Calculated properties

With DFT-r2SCAN, we obtain for Rb2Li4PSb (Pmm2) (on the lattice of Cs2Li4PSb) (remark: without LO-TO splitting) a highest zone-center phonon frequency of 436 cm-1.
Calculations on Al₄Ga₂AuLa (P4/mmm, tetragonal) with PET-MAD-S 1.6 (machine-learned potential) (remark: without LO-TO splitting) yield a highest zone-center phonon frequency of 319 cm-1.